Within r²SCAN, tetragonal zirconium monosulfide (space group P4/nmm) (at 600 kelvin) (remark: metallic, and in good metals electrons carry most of the heat; the lattice part leaves out scattering by electrons, so may be too high) is found to have a phonon thermal conductivity (κ<sub>ph</sub>) of 2.4 W m-1 K-1, a κ<sub>L</sub> (isotopically pure) of 2.4 W m-1 K-1, a lattice thermal conductivity at a crystallite size of 100 nm of 2.3 W m-1 K-1, a thermal diffusivity α (lattice only) of 1.1 mm²/s, a volumetric specific heat at constant volume of 2.25 MJ/(m³ K) and an anharmonic linewidth/frequency (heat-capacity-weighted, %) of 5.3.

Within r²SCAN, kyawthuite (bismuth antimonate) (at 300 kelvin) is found to have a phonon thermal conductivity (κ<sub>ph</sub>) of 7.7 W m-1 K-1, a κ<sub>L</sub> (isotopically pure) of 7.8 W m-1 K-1, a lattice thermal conductivity at a crystallite size of 100 nm of 5.0 W m-1 K-1, a thermal diffusivity α (lattice only) of 3.2 mm²/s, a volumetric specific heat at constant volume of 2.43 MJ/(m³ K) and an anharmonic linewidth/frequency (heat-capacity-weighted, %) of 1.4.

BaAuF6 (space group P-1) (at 300 K) was studied in r²SCAN, where its κ<sub>ph</sub> ∥ a equals 2.1 W m-1 K-1, its phonon thermal conductivity along b equals 1.9 W m-1 K-1 and its LTC along the c-axis equals 1.8 W m-1 K-1.

NdScO3 (space group Pnma) (at 300 K) was studied in r²SCAN, where its κ<sub>ph</sub> ∥ a equals 4.9 W m-1 K-1, its phonon thermal conductivity along b equals 5.0 W m-1 K-1 and its LTC along the c-axis equals 5.6 W m-1 K-1.